Simulation summary

PbO in P2$_{1}$/c
functional: r2SCAN+rVV10
theoretical density: 9.53 g/cc
energy relative to competing phases: 46 meV/atom
cohesive energy of the solid: 4.20 eV per atom
measured: PbO (phase not stated): density = 9.6 g/cm³, cohesive energy = 661.5 kJ/mol (standard enthalpy of atomisation at 298 K)